HSE06 with spin–orbit coupling run on marcasite-type RuAs2 (Pnnm), electrons finished: Seebeck coefficient (1e+18 cm⁻³ doping, 600 K) = -598 uV/K, Seebeck coefficient (1e+19 cm⁻³ doping, 600 K) = -400 uV/K, Seebeck coefficient (1e+20 cm⁻³ doping, 600 K) = -210 uV/K, Seebeck coefficient (1e+21 cm⁻³ doping, 600 K) = -75 uV/K
r2SCAN with spin–orbit coupling run on K2ZnBr4 (P21), holes finished: Seebeck coefficient (1e+18 cm⁻³ doping, 600 K) = 688 uV/K, Seebeck coefficient (1e+19 cm⁻³ doping, 600 K) = 490 uV/K, Seebeck coefficient (1e+20 cm⁻³ doping, 600 K) = 295 uV/K, Seebeck coefficient (1e+21 cm⁻³ doping, 600 K) = 122 uV/K
HSE06 with spin–orbit coupling run on monoclinic SrMg2Ga2N4 (Cm), holes finished: Seebeck coefficient (1e+18 cm⁻³ doping, 600 K) = 806 uV/K, Seebeck coefficient (1e+19 cm⁻³ doping, 600 K) = 607 uV/K, Seebeck coefficient (1e+20 cm⁻³ doping, 600 K) = 410 uV/K, Seebeck coefficient (1e+21 cm⁻³ doping, 600 K) = 216 uV/K
HSE06 with spin–orbit coupling run on double perovskite LiBa2ReO6 (Fm-3m), holes finished: Seebeck coefficient (1e+18 cm⁻³ doping, 600 K) = 842 uV/K, Seebeck coefficient (1e+19 cm⁻³ doping, 600 K) = 643 uV/K, Seebeck coefficient (1e+20 cm⁻³ doping, 600 K) = 445 uV/K, Seebeck coefficient (1e+21 cm⁻³ doping, 600 K) = 247 uV/K
HSE06 with spin–orbit coupling run on orthorhombic LiSbO3 (Pnna), holes finished: Seebeck coefficient (1e+18 cm⁻³ doping, 600 K) = 728 uV/K, Seebeck coefficient (1e+19 cm⁻³ doping, 600 K) = 530 uV/K, Seebeck coefficient (1e+20 cm⁻³ doping, 600 K) = 333 uV/K, Seebeck coefficient (1e+21 cm⁻³ doping, 600 K) = 149 uV/K
r2SCAN with spin–orbit coupling run on orthorhombic NbSbO4 (Pna2_1), holes finished: Seebeck coefficient (1e+18 cm⁻³ doping, 600 K) = 745 uV/K, Seebeck coefficient (1e+19 cm⁻³ doping, 600 K) = 547 uV/K, Seebeck coefficient (1e+20 cm⁻³ doping, 600 K) = 348 uV/K, Seebeck coefficient (1e+21 cm⁻³ doping, 600 K) = 149 uV/K
r2SCAN with spin–orbit coupling run on monoclinic La2Te4O11 (C2/c), holes finished: Seebeck coefficient (1e+18 cm⁻³ doping, 600 K) = 671 uV/K, Seebeck coefficient (1e+19 cm⁻³ doping, 600 K) = 473 uV/K, Seebeck coefficient (1e+20 cm⁻³ doping, 600 K) = 278 uV/K, Seebeck coefficient (1e+21 cm⁻³ doping, 600 K) = 110 uV/K
HSE06 with spin–orbit coupling run on monoclinic Sr3Al2As4 (C2/c), holes finished: Seebeck coefficient (1e+18 cm⁻³ doping, 600 K) = 486 uV/K, Seebeck coefficient (1e+19 cm⁻³ doping, 600 K) = 292 uV/K, Seebeck coefficient (1e+20 cm⁻³ doping, 600 K) = 125 uV/K, Seebeck coefficient (1e+21 cm⁻³ doping, 600 K) = 34 uV/K
HSE06 with spin–orbit coupling run on Ba4VN4 (P-1), electrons finished: Seebeck coefficient (1e+18 cm⁻³ doping, 600 K) = -51 uV/K, Seebeck coefficient (1e+19 cm⁻³ doping, 600 K) = -272 uV/K, Seebeck coefficient (1e+20 cm⁻³ doping, 600 K) = -263 uV/K, Seebeck coefficient (1e+21 cm⁻³ doping, 600 K) = -98 uV/K
r2SCAN with spin–orbit coupling run on YAuPb (F-43m), electrons (remark: The undoped crystal's own electrons and holes change the coefficient by 10 μV/K or more up to 10²⁰ per cm³ at 300 K, up to 10²⁰ at 600 K and up to 10²⁰ at 900 K, and the second set's often at heavier doping and lower temperature too. Those values hang on the overlap, and on giving electrons and holes the same relaxation time. r2SCAN can close a real gap. HSE06 gives these bands no gap) finished: Seebeck coefficient (1e+18 cm⁻³ doping, 600 K) = -39 uV/K, Seebeck coefficient (1e+19 cm⁻³ doping, 600 K) = -43 uV/K, Seebeck coefficient (1e+20 cm⁻³ doping, 600 K) = -79 uV/K, Seebeck coefficient (1e+21 cm⁻³ doping, 600 K) = -81 uV/K
HSE06 with spin–orbit coupling run on hexagonal YScO3 (P6_3/mmc), electrons finished: Seebeck coefficient (1e+18 cm⁻³ doping, 600 K) = -692 uV/K, Seebeck coefficient (1e+19 cm⁻³ doping, 600 K) = -493 uV/K, Seebeck coefficient (1e+20 cm⁻³ doping, 600 K) = -295 uV/K, Seebeck coefficient (1e+21 cm⁻³ doping, 600 K) = -103 uV/K
HSE06 with spin–orbit coupling run on hexagonal CsLi(NH2)2 (P6_222), electrons finished: Seebeck coefficient (1e+18 cm⁻³ doping, 600 K) = -484 uV/K, Seebeck coefficient (1e+19 cm⁻³ doping, 600 K) = -288 uV/K, Seebeck coefficient (1e+20 cm⁻³ doping, 600 K) = -118 uV/K